Simulation summary

AM05 predicts that hcp Zn (P63/mmc) has an elastic modulus C66 of 77.5 GPa. In the lab, Zn (P63/mmc) shows a C66 of 63 GPa (single crystal).